First-principles data

According to LDA, TiVW2N4 (space group Pmm2) has a density of states within about 0.2 eV of the Fermi energy of 0.332 states/eV per atom.
At the rMS-RPBEl level, CuZrSiP (space group No. 129) shows a density of states within about 0.2 eV of the Fermi energy of 0.163 states/eV per atom.